- orthorhombic magnesium orthostannate (Imma): r2SCAN (remark: without LO-TO splitting) top zone-centre optical mode 738 cm-1